DFT results

## C7H4Cl2O (P21, #4)
r²SCAN+D3(BJ) results
unit cell volume (Z = 2): 342.4 Å³
volume per atom: 12.23 Å³

## layered perovskite Ti3La2K2O10
MACE-MPA-0 (machine-learned potential) results
unit cell volume: 460.9 Å³
number of atoms in the cell: 34

## hafnium zirconium selenide (HfZr2Se6) (P-3m1, #164)
MACE-MPA-0 (machine-learned potential) results
volume of the unit cell (9 atoms): 212.5 Å³
volume per atom: 23.61 Å³

## barium mercury fluoride (BaHgF4) (R-3m, #166)
DFT (PBE) results
volume of the conventional unit cell (hexagonal axes): 320.1 Å³
number of formula units Z: 3
volume per atom: 17.78 Å³

## ZnGeTe (P3m1, #156)
MACE-MPA-0 (machine-learned potential) results
volume of the unit cell: 71.02 Å³
number of formula units Z: 1
volume per atom: 23.67 Å³

## scandium titanium bismuth antimonide (Sc2Ti2BiSb) (I4mm, #107)
DFT (PBEsol) results
unit cell volume (12 atoms): 250.2 Å³
volume per atom: 20.85 Å³

## Sb4B2O9 (Pmmn, #59)
HSE06 hybrid DFT results
cell volume (Z = 2): 673.8 Å³

## TiNi2Pd (P4/mmm)
SevenNet-0 (machine-learned potential) results
remark: doubtful: it relaxed to a cell whose proportions differ from the given one's by over 8%
volume of the unit cell (4 atoms): 51.40 Å³